First-principles data

- Cd3ZnP8 [P21]: DD-r²SCANH with spin-orbit coupling DD-r2SCANH minimum direct gap minus fundamental gap 0.19 eV
- rubidium yttrium indium selenide (RbY$_{2}$InSe$_{4}$) [R$\bar{3}$m, No. 166]: DD-r²SCANH with spin-orbit coupling DD-r2SCANH minimum direct gap minus fundamental gap 0.88 eV
- HgAsO$_{3}$ [P$\bar{3}$1m, No. 162]: DD-r²SCANH with spin-orbit coupling DD-r2SCANH minimum direct gap minus fundamental gap 0.33 eV